Computed values

[AM05] rock-salt MgSe: conventional cell volume = 162.9 Å³, number of atoms in the cell = 8, volume per atom = 20.36 Å³
[PBE] Cu3Au-type Zn3Mn (remark: not the ground state): volume of the conventional unit cell (4 atoms) = 55.08 Å³